Calculated properties

CdSc2O4 in P-42m, on the lattice of CdGa2O4 by HSE06 (remark: doubtful: two programs disagree under PBEsol) -> lowest optical-branch frequency at the BZ center (negative for an imaginary mode) 48.01 cm^-1
Au5InGa in P4/mmm by r2SCAN -> interband contribution to ε2 at 3 eV 6.3, interband contribution to ε2 at 5 eV 4.8
Fd-3m Ge(111)/Fd-3m Si(111) by r2SCAN+rVV10 -> ideal work of adhesion 3.54 J/m^2, closest approach of atoms across the junction 2.39 Å, potential energy step across the interfacial dipole layer 0.56 eV
Bi3InTe6 in P2/m by r2SCAN+rVV10 -> calculated density 7.10 g/cc, E_compound − E_competing phases 3 meV per atom, cohesive energy 2.83 eV atom⁻¹, density of states at the Fermi level 0.04 per eV per atom